Computed values

HfSb in P6₃/mmc, no. 194 by r2SCAN+rVV10 -> cell volume V 98.16 Å³, number of formula units Z 2
Ag2Au3In in C2 by r2SCAN -> cell volume V (Z = 2) 216.7 Å³, volume per atom 18.06 Å³